First-principles data

[r2SCAN] orthorhombic C4Ta3V (Cmmm): unit-cell volume = 170.2 Å³, number of atoms in the cell = 16
[r2SCAN] orthorhombic BaBrSb (Pnma): volume of the conventional unit cell (12 atoms) = 434.6 Å³
[PBEsol] monoclinic Nb2TaW3 (P2/m): unit cell volume = 98.67 Å³, number of formula units Z = 1, volume per atom = 16.44 Å³
[optB86b-vdW] monoclinic Br2LaS2Sb (P2_1/c): volume of the conventional unit cell (48 atoms) = 1334 Å³, volume per atom = 27.79 Å³
[r2SCAN] tetragonal CdHg2MgTe4 (P-42m): unit cell volume = 279.9 Å³, number of formula units Z = 1
[r2SCAN] tetragonal AgInMnTe3 (I-42d): cell volume = 1589 Å³, number of atoms in the cell = 48, volume per atom = 33.10 Å³
[GAM] hexagonal AsC2SeZr4 (P-6m2): unit cell volume = 131.7 Å³, number of atoms in the cell = 8
[PET-OMAD-S (machine-learned potential)] alpha-GeTe (R3m): unit cell volume (hexagonal axes) = 156.6 Å³, number of formula units Z = 3, volume per atom = 26.11 Å³
[r2SCAN] La2NiIn (P4/mmm): cell volume V (Z = 1) = 105.2 Å³
[r2SCAN+rVV10] orthorhombic Li2S3Sn (Imm2): unit cell volume (12 atoms) = 260.8 Å³
[r2SCAN] Ba2Au5Ga3 (P-4m2): unit cell volume = 233.0 Å³, number of formula units Z = 1
[PBEsol] orthorhombic AuGaLa (Imm2): unit cell volume (Z = 4) = 267.8 Å³